Formula	Space group	Theory	Unit-cell volume [Å³]	Number of atoms in the cell
CsRbAs₃	Fmmm	r2SCAN+D4	1505	40